Simulation summary

We ran r2SCAN on a Pᵢ center in ZrSi2-type hafnium disilicide (remark: with one Si atom pushed out of its site) and found that its partial atomic volume of a single added P atom is 14.6 Å3.

We ran r2SCAN on Mg4PdZn3 (P4/mmm) and found that its real part of the relative permittivity at 633 nm is -28 and its imaginary part of the dielectric function at 633 nm is 15.

When hexagonal rhodium monotelluride (P6₃/mmc) is calculated with r2SCAN, the a-axis plasma energy is 5.2 eV and the ħω_p,c is 6.7 eV.

When orthorhombic plutonium monosilicide (Pnma) is calculated with r2SCAN, the reflectance (λ = 450 nm) is 44 %, the reflectance (λ = 550 nm) is 42 %, the reflectance (λ = 633 nm) is 43 % and the reflectance (λ = 650 nm) is 43 %.

When triclinic Mg₂FeV₄O₂(PO₄)₄(OH)₂ (P-1) is calculated with r2SCAN+U, the enthalpy of formation is -2.48 eV per atom.

We ran r2SCAN on Mg6IrPt5 (Cmmm) and found that its maximum ρλ over the transport axes is 13.7 ×10⁻¹⁶ Ω m².

We ran r2SCAN with HSE06 band edges on a C_N center in rhombohedral MgB₉N (R-3m) (growth conditions most conducive to defect formation) and found that its defect formation energy E^f for a mid-gap Fermi level is 0.25 eV.

When hexagonal Sc₃Ru₃Sn₂Si (P-62m) is calculated with r2SCAN, the reflectance (λ = 450 nm) is 50 %, the reflectance (λ = 550 nm) is 46 %, the reflectance (λ = 633 nm) is 53 % and the reflectance (λ = 650 nm) is 55 %.